Simulation summary

We ran r2SCAN with HSE06 band edges on Se vacancy in PtGeSe (Pca21) (in the growth that favours it most) and found that its formation energy with Fermi level in mid gap is 1.82 eV.
When O on the Se site in enargite-type Cu₃PSe₄ (4b lattice site, (x, y, z) = (0.24, 0.66, 0.62), growth limit where this defect forms most easily) is calculated with r2SCAN with HSE06 band edges, the formation energy with Fermi level in mid gap is 0.97 eV.
When N on the O site in monoclinic BaBiO₃ (C2/m, No. 12) (8j position, fractional coordinates 0.04, 0.26, 0.3, at the defect's most favourable allowed chemical potentials) is calculated with r2SCAN with HSE06 band edges (remark: further charges may be stable), the formation energy with Fermi level in mid gap is 3.76 eV.
When Li on the Sr site in SrIn₂Se₄ (Fddd, No. 70) (16f site at (0.12, 0.37, 0.12), most favorable growth conditions for the defect) is calculated with r2SCAN+rVV10 with HSE06 band edges (remark: further charges may be stable), the formation energy with Fermi level in mid gap is 0.78 eV.
When a vacancy on the Si sublattice in BeSiAsP (Cc, No. 9) (in the growth regime where the defect forms most readily) is calculated with r2SCAN with HSE06 band edges (remark: further charges may be stable), the formation energy with Fermi level in mid gap is 2.61 eV.
When a native O interstitial in Sr(NO₃)₂ (Pa-3, No. 205) (in equilibrium with the host's decomposition products) is calculated with r2SCAN with HSE06 band edges, the formation energy with Fermi level in mid gap is 2.95 eV.
We ran r2SCAN+rVV10 with HSE06 band edges on Sm on the Cd site in Cd₇ZnTe₈ (F-43m, No. 216) (Wyckoff position 24g (0.0, 0.25, 0.25), chemical potential limit giving the lowest defect formation energy) (remark: further charges may be stable) and found that its formation energy with Fermi level in mid gap is 1.06 eV.
When Te on the As site in orthorhombic SiAs₂ (Wyckoff position 4h (0.1, 0.61, 0.5), at the chemical potential limit most favourable to the defect) is calculated with r2SCAN+rVV10 with HSE06 band edges (remark: further charges may be stable), the formation energy with Fermi level in mid gap is 0.68 eV.
We ran r2SCAN with HSE06 band edges on a vacancy on the Sr sublattice in BaSrO₂ (R-3m, No. 166) (in the growth regime where the defect forms most readily) (remark: further charges may be stable) and found that its formation energy with Fermi level in mid gap is 0.89 eV.
When Fe on the In site in InAlTe₃ (Cc, No. 9) (in the growth regime where the defect forms most readily) is calculated with r2SCAN+rVV10 with HSE06 band edges, the formation energy with Fermi level in mid gap is 0.42 eV.
When a vacancy on the Sr sublattice in Ruddlesden-Popper Sr₂HfO₄ (in the growth regime where the defect forms most readily) is calculated with r2SCAN with HSE06 band edges (remark: further charges may be stable; The perfect crystal gains by a distortion that a defect or a carrier set off in another calculation, so it is probably unstable at 0 K, and these numbers are for the undistorted form), the formation energy with Fermi level in mid gap is -0.08 eV.
We ran r2SCAN+rVV10 with HSE06 band edges on N on Se's site in W7MoSe16 (P-6m2) (site 6n at 0.83 0.17 0.13, in the growth that favours it most) and found that its formation energy with Fermi level in mid gap is 1.03 eV.
When interstitial Mg in zinc-blende InAs (F-43m, No. 216) (in the growth regime where the defect forms most readily) is calculated with r2SCAN+rVV10 with HSE06 band edges (remark: further charges may be stable), the formation energy with Fermi level in mid gap is 0.39 eV.
When Ba on Rb's site in RbSmO2 (R-3m) (in the growth that favours it most) is calculated with r2SCAN with HSE06 band edges (remark: further charges may be stable), the formation energy with Fermi level in mid gap is -0.40 eV.
When a native Sr interstitial in SrSnO₃ (Cmcm, No. 63) (in the growth regime where the defect forms most readily) is calculated with r2SCAN with HSE06 band edges (remark: further charges may be stable), the formation energy with Fermi level in mid gap is 6.49 eV.
We ran r2SCAN with HSE06 band edges on Au on the Ba site in Ba₄AgAuO₆ (Cmcm, No. 63) (Wyckoff position 8g (0.15, 0.93, 0.25), chemical potential limit giving the lowest defect formation energy) (remark: further charges may be stable) and found that its formation energy with Fermi level in mid gap is 1.93 eV.